Computed values

trigonal CaGa2YZn2 (P-3m1), +1% biaxial strain in the (0001) plane by r²SCAN-L -> average DOS within approximately ±0.2 eV of the Fermi level 0.395 states/eV per atom
orthorhombic CuMo (Pmma), on the lattice of MoPt by r²SCAN+SOC -> average DOS within approximately ±0.2 eV of the Fermi level 0.743 states/eV per atom, Fermi velocity averaged over the Fermi surface 3.894 10⁵ m/s
PdAu2Al6 (Immm), (100) surface, 8.5 Å film by PBEsol -> average DOS within approximately ±0.2 eV of the Fermi level 0.454 states/eV per atom
orthorhombic Co2PbSn3 (Fmm2), at 2 GPa by PBEsol -> average DOS within approximately ±0.2 eV of the Fermi level 0.528 states/eV per atom
L12 PtPd3 (Pm-3m) by HSE12s -> average DOS within approximately ±0.2 eV of the Fermi level 1.221 states/eV per atom, Fermi velocity averaged over the Fermi surface 3.325 10⁵ m/s
rhombohedral N2Zr3 (R3m) by AM05 -> average DOS within approximately ±0.2 eV of the Fermi level 0.743 states/eV per atom
rhombohedral CNTiV (R3m), at 5 GPa by PBEsol -> average DOS within approximately ±0.2 eV of the Fermi level 0.399 states/eV per atom, Fermi velocity averaged over the Fermi surface 4.502 10⁵ m/s
orthorhombic Fe5Pb (Cmmm) by WC -> average DOS within approximately ±0.2 eV of the Fermi level 0.884 states/eV per atom, electron spin polarization in an energy window around EF -44.96 %, largest local spin magnetic moment μ_spin 2.606 μB
cubic AlRh2Ti (Fm-3m), on the lattice of TiCo2Al by r2SCAN -> average DOS within approximately ±0.2 eV of the Fermi level 0.648 states/eV per atom, Fermi velocity averaged over the Fermi surface 3.243 10⁵ m/s
orthorhombic AgIn2Ni (Imm2), (100) surface plane, 8.8 Å film by TM -> average DOS within approximately ±0.2 eV of the Fermi level 0.458 states/eV per atom
rhombohedral Co3GaMg2 (R-3m), -1% biaxial strain in the (0001) plane by r2SCAN -> average DOS within approximately ±0.2 eV of the Fermi level 0.327 states/eV per atom, electron spin polarization in an energy window around EF -24.46 %, largest local spin magnetic moment μ_spin 1.596 μB, ΔE vs. the undeformed cell 2.555 meV atom⁻¹, mean in-plane stress σ∥ (positive = tensile) -3.007 GPa
CrB-type NbB (Cmcm) by LDA -> average DOS within approximately ±0.2 eV of the Fermi level 0.241 states/eV per atom, Fermi velocity averaged over the Fermi surface 5.802 10⁵ m/s
triclinic HfNbZr3 (P-1) by PBEsol -> average DOS within approximately ±0.2 eV of the Fermi level 1.333 states/eV per atom, modulus of rigidity (Hill average) 28.96 GPa, VRH Young's modulus 79.62 GPa, isotropic Poisson ratio (VRH) 0.375, longitudinal wave speed cL in a polycrystal 4.101 km s⁻¹, transverse sound velocity vt of the polycrystalline aggregate 1.835 km s⁻¹
trigonal La3Sb2Se (P-3m1) by HSE06 (remark: doubtful: the k-mesh, or the interpolation on it, may be too coarse) -> average DOS within approximately ±0.2 eV of the Fermi level 0.312 states/eV per atom
hexagonal Sc3Sn (P63/mmc) by r²SCAN+SOC -> average DOS within approximately ±0.2 eV of the Fermi level 1.651 states/eV per atom
tetragonal S4Sc5Si (I4/m), (110) surface plane, 11.6 Å film by HSE06 -> average DOS within approximately ±0.2 eV of the Fermi level 0.422 states/eV per atom
tetragonal In2Rh (P4/mmm), on the lattice of CoIn2 by HSE06 -> average DOS within approximately ±0.2 eV of the Fermi level 0.339 states/eV per atom, Fermi velocity averaged over the Fermi surface 10.23 10⁵ m/s
monoclinic AgAu4Cu3Sn4 (C2/m), (010) surface plane, 19.6 Å film by SG4 (remark: doubtful: the k-mesh, or the interpolation on it, may be too coarse) -> average DOS within approximately ±0.2 eV of the Fermi level 0.432 states/eV per atom
tetragonal CaGe2PdPt (I-4m2) by MS-PBEl -> average DOS within approximately ±0.2 eV of the Fermi level 0.504 states/eV per atom
monoclinic O4TiW (P21), (001) surface plane, 5.1 Å film by PBEsol -> average DOS within approximately ±0.2 eV of the Fermi level 0.232 states/eV per atom
monoclinic ordered Sn0.5Si3.5C (Cm), -0.8% biaxial strain in the (001) plane by GFN1-xTB (tight binding) -> average DOS within approximately ±0.2 eV of the Fermi level 0.054 states/eV per atom
tetragonal Au3TaTe4 (P-42m), +1% biaxial strain in the (001) plane by PBEsol -> average DOS within approximately ±0.2 eV of the Fermi level 0.122 states/eV per atom, ΔE vs. the undeformed cell 0.928 meV atom⁻¹, mean in-plane stress σ∥ (positive = tensile) 0.538 GPa
tetragonal HfNbSnTi (P4mm), +0.8% biaxial strain in the (001) plane by HSE06 -> average DOS within approximately ±0.2 eV of the Fermi level 0.457 states/eV per atom, Fermi velocity averaged over the Fermi surface 5.029 10⁵ m/s, ΔE vs. the undeformed cell 1.827 meV atom⁻¹, mean in-plane stress σ∥ (positive = tensile) 1.715 GPa
rhombohedral GdInNiPd3 (R3m) by PBEsol -> average DOS within approximately ±0.2 eV of the Fermi level 0.567 states/eV per atom, electron spin polarization in an energy window around EF 0.57 %, largest local spin magnetic moment μ_spin 6.971 μB
tetragonal Mo4Ta (I4/m) by OFR2 -> average DOS within approximately ±0.2 eV of the Fermi level 0.477 states/eV per atom
cubic AlTe (Fm-3m) by r²SCAN+SOC -> average DOS within approximately ±0.2 eV of the Fermi level 0.447 states/eV per atom, Fermi velocity averaged over the Fermi surface 9.614 10⁵ m/s
tetragonal Al3GaLa2Pt4 (P-4m2) by r2SCAN -> average DOS within approximately ±0.2 eV of the Fermi level 0.722 states/eV per atom, c11 153.2 GPa, c12 84.24 GPa, c13 123.8 GPa, c33 151.6 GPa, c44 44.43 GPa
tetragonal B2Ta2V (P4/mbm), on the lattice of VMo2B2 by r²SCAN-L -> average DOS within approximately ±0.2 eV of the Fermi level 0.304 states/eV per atom
orthorhombic CoNiPtSi3 (Pmm2), -1.2% uniaxial strain along [100] by PBEsol -> average DOS within approximately ±0.2 eV of the Fermi level 0.543 states/eV per atom, ΔE vs. the undeformed cell 0.262 meV atom⁻¹, uniaxial stress (tension positive) -0.585 GPa
tetragonal As4CuZr2 (P-4m2), +0.75% biaxial strain in the (001) plane by LDA -> average DOS within approximately ±0.2 eV of the Fermi level 0.259 states/eV per atom, ΔE vs. the undeformed cell 0.803 meV atom⁻¹, mean in-plane stress σ∥ (positive = tensile) 1.159 GPa
tetragonal CaCrMnP2 (I-4m2), +3% biaxial strain in the (100) plane by PBEsol -> average DOS within approximately ±0.2 eV of the Fermi level 0.589 states/eV per atom, electron spin polarization in an energy window around EF -9.55 %, largest local spin magnetic moment μ_spin 1.705 μB, ΔE vs. the undeformed cell 12.67 meV atom⁻¹, mean in-plane stress σ∥ (positive = tensile) 4.220 GPa
cubic BaGaSr (F-43m) by rev-vdW-DF2 -> average DOS within approximately ±0.2 eV of the Fermi level 1.182 states/eV per atom, Fermi velocity averaged over the Fermi surface 2.643 10⁵ m/s